| compound | symmetry | system | theory | remark | result |
|---|---|---|---|---|---|
| antiperovskite InNi₃N | - | - | HSE06 with spin–orbit coupling | - | undoped Seebeck coefficient α at 300 K (scattering rate ∝ DOS) -2 uV/K; undoped Seebeck coefficient α at 600 K (scattering rate ∝ DOS) -4 uV/K; undoped Seebeck coefficient α at 900 K (scattering rate ∝ DOS) -8 uV/K |
| monoclinic AsP | C2/m, No. 12 | germanium substituting for phosphorus | HSE06 | further charges may be stable | (0/+1) charge transition level above the VBM 0.05 eV; (0/+1) charge transition level below the CBM 0.22 eV |
| trigonal Ge₂Sb₂Se₅ | P3̄m1, No. 164 | - | r2SCAN with spin–orbit coupling | The undoped crystal's own electrons and holes change the coefficient by 10 μV/K or more up to 10¹⁸ per cm³ at 600 K and up to 10¹⁹ at 900 K, and the second set's often at heavier doping and lower temperature too. Those values hang on the gap, and on giving electrons and holes the same relaxation time. r2SCAN usually makes a gap too narrow. HSE06 gives these bands a gap of 0.38 eV | Seebeck coefficient S_a of the undoped material at 600 K 25 uV/K; Seebeck coefficient S_a of the undoped material at 900 K 15 uV/K; undoped c-axis Seebeck coefficient at 300 K 229 uV/K; undoped c-axis Seebeck coefficient at 600 K 316 uV/K; undoped c-axis Seebeck coefficient at 900 K 227 uV/K |
| monoclinic Os₂La₂Ge₂C | C2/m, No. 12 | - | r2SCAN | - | reflectance dip wavelength 440 nm; dip reflectance 42 % |
| orthorhombic EuCsSiS₄ | P2₁2₁2₁, No. 19 | at 300 K | r2SCAN+rVV10 | - | phonon frequency below which 50% of the heat is carried 30 cm⁻¹; phonon frequency below which 90% of the heat is carried 57 cm⁻¹ |
| hexagonal NbRbS₂ | P6₃/mmc, No. 194 | - | HSE06 | - | calculated energy band gap 1.15 eV |
| monoclinic TiUBa₂S₆ | C2/m, No. 12 | - | r2SCAN+rVV10 | - | Ti NQCC (absolute value) 19.1 MHz; Ti NQR frequency ν_NQR (highest line) 4.03 MHz |
| cubic NiV₆Ge | Pm3̄, No. 200 | double counting: fixed, bands: r2scan, kelvin: 600 | r2SCAN+DMFT at 600 K with a fixed double counting, paramagnetic | - | paramagnetic DMFT band gap 0.0 eV; DMFT mass enhancement 1.34; Sommerfeld constant per formula unit calculated within DMFT 51.5 mJ/(mol K²); largest persistent on-site moment along one axis in the paramagnetic DMFT solution 0.34 μ_B; largest instantaneous local magnetic moment along one axis from DMFT 1.86 μ_B |
| Ta2MoN5 | P21/c | - | r2SCAN | - | magnetic moment per atom 0.00 μB/atom |
| monoclinic hafnium disulphide | P2₁/m, No. 11 | - | r2SCAN | - | electron Fröhlich coupling constant 0.719; polaron binding energy E_pol (electron) 28 meV; polaron mass for electrons 0.49 m_0; hole Fröhlich parameter α_h 0.831; polaron binding energy for holes 33 meV; polaronic hole mass 0.80 m_0 |
| monoclinic Ru₂Y₅O₁₂ | C2/m, No. 12 | - | r2SCAN | - | Y root mean square displacement (1D RMSD) at 0 K 0.034 Å; Ru root mean square displacement (1D RMSD) at 0 K 0.030 Å; O root mean square displacement (1D RMSD) at 0 K 0.054 Å |
| triclinic Ni₂Cu₄Au | P1̄, No. 2 | - | HSE06 | - | lowest ω_opt(Γ) (< 0 if imaginary) 110.3 cm⁻¹ |
| hexagonal Au₅Cu | P6̄2m, No. 189 | - | r2SCAN | - | ħω_p 8.10 eV; root mean square (RMS) electron velocity on the Fermi surface 12.0 ×10⁵ m/s; figure of merit ρ_0λ 9.26 ×10⁻¹⁶ Ω m²; plasma frequency along the direction where it is lowest 8.06 eV; maximum plasma frequency 8.12 eV; product of bulk resistivity and mean free path (ρ_0λ) along the optimal axis 9.12 ×10⁻¹⁶ Ω m² |
| tetragonal In₈FeLa₂ | P4/mmm, No. 123 | - | r2SCAN | - | magnetic moment per atom 0.00 μB/atom |
| tetragonal IrRuBaGe₂ | I4̄m2, No. 119 | - | r2SCAN | - | N(E) within ~0.2 eV of E_F 0.385 states/eV per atom |
| orthorhombic Ga₂PtY₅ | Pbam, No. 55 | - | r2SCAN | - | yttrium 4d occupation number per atom 2.0; barycentre of the filled part of the Y 4d band referenced to the Fermi energy -1.74 eV; platinum 5d occupation number per atom 8.9; barycentre of the filled part of the Pt 5d band referenced to the Fermi energy -3.92 eV; gallium 4s occupation number per atom 1.2; barycentre of the filled part of the Ga 4s band referenced to the Fermi energy -6.05 eV |
| rhombohedral Pt₂FrSe₃ | R3̄m, No. 166 | - | HSE06 | - | calculated energy band gap 1.78 eV |
| orthorhombic Al₅NAs₄ | Imm2, No. 44 | on the lattice of Ga5NAs4 | PET-OMat-S (machine-learned potential) | - | lowest ω_opt(Γ) (< 0 if imaginary) -68.96 cm⁻¹ |
| TaN on top of InAlP₂(001) | - | - | r2SCAN with HSE06 band edges | this method failed a lab check: a barrier's change between two contacts on one III–V crystal; this method failed a lab check: a barrier's change between two nitrides or other such compounds on Si or Ge | n-SBH 1.46 eV; p-SBH 0.775 eV |
| amorphous ZrO₂ | - | nitrogen substituting for oxygen, mean over sites | HSE06 | this method failed its lab check; a learned potential made the glass | effective correlation energy U for charge state 0 -0.70 eV |
| orthorhombic TaAuS₃ | Pnma, No. 62 | - | r2SCAN with spin–orbit coupling | - | spin-splitting energy ΔE (VB) 0.00 meV; α (VB spin splitting) 0.00 eV Å; spin splitting Δ_CB 0.00 meV; spin-splitting strength α in the conduction band 0.00 eV Å |
| double perovskite Ba2ScNbO6 | Fm-3m | - | r2SCAN | - | O NQR frequency ν_NQR (highest line) 0.042 MHz |
| rhombohedral CuCo₈Hf₃ | R3m, No. 160 | - | r2SCAN | - | shear modulus G 45 GPa |
| HfSb2 | Pnnm | (010) surface, 11.2 Å film | SG4 | - | workfunction 4.68 eV |